DFT results

formula, symmetry, theory, lowest optical-branch frequency at the BZ center (negative for an imaginary mode) [cm-1]
Ba2PdLi, R3m, DFT-PBEsol, 46.17